First-principles data

crystal	space group	method	result
FeGaF5	C2/m	r2SCAN+U	Fe-site V$_{zz}$ 11.3 ×10²¹ V/m²; η$_Q$(Fe) 0.61; Ga-site V$_{zz}$ 0.98 ×10²¹ V/m²; η$_Q$(Ga) 0.65; abs(C$_Q$) for Ga 4.06 MHz; max. NQR freq. (Ga) 2.17 MHz
Au$_9$In$_2$Sr$_3$	Immm, orthorhombic	r²SCAN	In-site V$_{zz}$ -5.42 ×10²¹ V/m²; η$_Q$(In) 0.19; abs(C$_Q$) for In 101 MHz; max. NQR freq. (In) 16.8 MHz
In$_3$Nb$_2$Ti$_4$	C2/m, monoclinic	r²SCAN	Nb-site V$_{zz}$ 4.12 ×10²¹ V/m²; η$_Q$(Nb) 0.97; abs(C$_Q$) for Nb 31.8 MHz; max. NQR freq. (Nb) 4.88 MHz
α-O$_5$TiY$_2$	-	r²SCAN	Ti-site V$_{zz}$ -4.61 ×10²¹ V/m²; η$_Q$(Ti) 0.13; abs(C$_Q$) for Ti 27.6 MHz; max. NQR freq. (Ti) 5.90 MHz
tetragonal germanium phosphide	I4mm, tetragonal	r²SCAN	Ge-site V$_{zz}$ -2.98 ×10²¹ V/m²; η$_Q$(Ge) 0.00; abs(C$_Q$) for Ge 14.1 MHz; max. NQR freq. (Ge) 2.35 MHz; P-site V$_{zz}$ -1.52 ×10²¹ V/m²; η$_Q$(P) 0.00
CdNaSb	Pnma, orthorhombic	r2SCAN+rVV10	Na-site V$_{zz}$ 0.12 ×10²¹ V/m²; η$_Q$(Na) 0.21; abs(C$_Q$) for Na 0.302 MHz; max. NQR freq. (Na) 0.152 MHz; Cd-site V$_{zz}$ -2.35 ×10²¹ V/m²; η$_Q$(Cd) 0.87
Sr5BiNi2O10	I4/mmm	r2SCAN+U	Bi-site V$_{zz}$ -46.4 ×10²¹ V/m²; η$_Q$(Bi) 0.00; abs(C$_Q$) for Bi 473 MHz; max. NQR freq. (Bi) 78.9 MHz; Ni-site V$_{zz}$ 2.93 ×10²¹ V/m²; η$_Q$(Ni) 0.00
LaMg4Pt	Pmma	r²SCAN	La-site V$_{zz}$ 6.14 ×10²¹ V/m²; abs(C$_Q$) for La 30.6 MHz; max. NQR freq. (La) 6.55 MHz
K3Tl3PbO8	R-3m	r²SCAN	Pb-site V$_{zz}$ 11.6 ×10²¹ V/m²; η$_Q$(Pb) 0.00
P$_2$Pd$_8$S	C2/m, monoclinic	r²SCAN	P-site V$_{zz}$ 2.25 ×10²¹ V/m²; η$_Q$(P) 0.66; S-site V$_{zz}$ -3.70 ×10²¹ V/m²; η$_Q$(S) 0.65; abs(C$_Q$) for S 6.21 MHz; max. NQR freq. (S) 3.32 MHz
Mg(HSeO3)2	P21/c	r²SCAN	Mg-site V$_{zz}$ 0.93 ×10²¹ V/m²; η$_Q$(Mg) 0.65; abs(C$_Q$) for Mg 4.49 MHz; max. NQR freq. (Mg) 1.26 MHz; H-site V$_{zz}$ 2.52 ×10²¹ V/m²; η$_Q$(H) 0.15
AlAsRu$_2$	P4/mmm, tetragonal	r²SCAN	Ru-site V$_{zz}$ -5.38 ×10²¹ V/m²; η$_Q$(Ru) 0.33; abs(C$_Q$) for Ru 59.8 MHz; max. NQR freq. (Ru) 17.6 MHz; Al-site V$_{zz}$ -1.30 ×10²¹ V/m²; η$_Q$(Al) 0.00